Computed values

Compound & Space group & Theory & Result \\
\hline
NaSn$_2$ & C2/m & r2SCAN & mean Bader charge (Na) 0.82 e; mean Bader charge (Sn) -0.41 e \\
Ca3SiO & Imma & r2SCAN & mean Bader charge (Ca) 1.37 e; mean Bader charge (Si) -2.55 e; mean Bader charge (O) -1.55 e \\
Sr$_3$PdZn$_2$ & Pnma & r2SCAN & mean Bader charge (Sr) 1.23 e; mean Bader charge (Pd) -1.45 e; mean Bader charge (Zn) -1.12 e \\
Hf$_2$TaFe$_3$ & P4/mmm & r2SCAN & mean Bader charge (Hf) 1.26 e; mean Bader charge (Ta) 0.82 e; mean Bader charge (Fe) -1.12 e \\
SrCd(SO$_4$)$_2$ & P-3 & r2SCAN & mean Bader charge (Sr) 1.73 e; mean Bader charge (Cd) 1.51 e; mean Bader charge (S) 4.08 e; mean Bader charge (O) -1.43 e \\
Na2AgPdF6 & P1 & r2SCAN & mean Bader charge (Na) 0.91 e; mean Bader charge (Ag) 0.88 e; mean Bader charge (Pd) 1.53 e; mean Bader charge (F) -0.71 e \\
MgZr9In2 & P4/mmm & r2SCAN & mean Bader charge (Mg) 1.42 e; mean Bader charge (Zr) 0.17 e; mean Bader charge (In) -1.49 e \\
C$_{12}$H$_{14}$ClN$_4$O$_7$Re & P-1 & r2SCAN+rVV10 & mean Bader charge (Re) 1.62 e; mean Bader charge (C) 0.49 e; mean Bader charge (O) -1.12 e; mean Bader charge (N) -1.13 e; mean Bader charge (H) 0.12 e; mean Bader charge (Cl) 3.30 e \\
SrBi$_2$IrO$_6$ & P2$_1$/c & r2SCAN & mean Bader charge (Sr) 1.62 e; mean Bader charge (Bi) 1.83 e; mean Bader charge (Ir) 1.78 e; mean Bader charge (O) -1.18 e \\
InGaS3 & P61 & r2SCAN & mean Bader charge (In) 1.40 e; mean Bader charge (Ga) 1.32 e; mean Bader charge (S) -0.91 e \\
Pb2ZnCl6 & C2/c & r2SCAN+rVV10 & mean Bader charge (Pb) 1.36 e; mean Bader charge (Zn) 1.19 e; mean Bader charge (Cl) -0.65 e \\
SrMgGa$_3$ & Cmcm & r2SCAN & mean Bader charge (Sr) 1.35 e; mean Bader charge (Mg) 1.46 e; mean Bader charge (Ga) -0.94 e \\
CsRbSnTe$_3$ & P-1 & r2SCAN+rVV10 & mean Bader charge (Cs) 0.78 e; mean Bader charge (Rb) 0.80 e; mean Bader charge (Sn) 0.80 e; mean Bader charge (Te) -0.80 e \\
Ba$_3$Zn$_3$Al & Cmcm & r2SCAN & mean Bader charge (Ba) 1.03 e; mean Bader charge (Zn) -0.95 e; mean Bader charge (Al) -0.24 e \\
La$_2$ScGa$_2$ & C2/m & r2SCAN & mean Bader charge (La) 1.13 e; mean Bader charge (Sc) 1.29 e; mean Bader charge (Ga) -1.78 e \\
ScZr$_3$Ni$_2$ & Pmc2$_1$ & r2SCAN & mean Bader charge (Sc) 1.44 e; mean Bader charge (Zr) 0.85 e; mean Bader charge (Ni) -2.00 e \\
MnF$_2$ & Pa-3 & r2SCAN+U & mean Bader charge (Mn) 1.66 e; mean Bader charge (F) -0.83 e \\
Mn$_3$GeC & Pm-3m & r2SCAN & mean Bader charge (Mn) 0.81 e; mean Bader charge (Ge) -0.75 e; mean Bader charge (C) -1.68 e \\
Nb$_3$WS$_6$ & P6$_3$22 & r2SCAN & mean Bader charge (Nb) 1.50 e; mean Bader charge (W) 1.43 e; mean Bader charge (S) -0.99 e \\
NiRuP$_4$ & P2/m & r2SCAN & mean Bader charge (Ni) 0.22 e; mean Bader charge (Ru) 0.18 e; mean Bader charge (P) -0.10 e \\
Sc$_2$Co$_3$Ni & R-3m & r2SCAN & mean Bader charge (Sc) 1.48 e; mean Bader charge (Co) -0.69 e; mean Bader charge (Ni) -0.90 e \\
BaAgZn3 & Fmm2 & r2SCAN & mean Bader charge (Ba) 1.24 e; mean Bader charge (Ag) -0.65 e; mean Bader charge (Zn) -0.20 e \\
Hf$_2$Ni$_3$Ag & P4mm & r2SCAN & mean Bader charge (Hf) 1.54 e; mean Bader charge (Ni) -0.79 e; mean Bader charge (Ag) -0.70 e \\
BiTi$_4$N$_2$S & P-6m2 & r2SCAN & mean Bader charge (Bi) -0.84 e; mean Bader charge (Ti) 1.50 e; mean Bader charge (N) -1.93 e; mean Bader charge (S) -1.32 e \\